Simulation summary

Task: estimate the AM05 result for C2 Mn3 Zn1 in P6<sub>3</sub>/mmc (spins ferromagnetic).
Answer: calculated band gap 0.00 eV

Q: What does r²SCAN give for N5 O1 Ti6 in C2/m?
A: The calculated band gap is 0.00 eV.

Task: estimate the r²SCAN result for Si6 Tc2 Ti1 in Fmmm.
Answer: calculated band gap 0.00 eV

Q: What does HSE give for Li1 Si1 Sr2 in Amm2 (on the lattice of Sr2CuSi)?
A: The calculated band gap is 0.00 eV.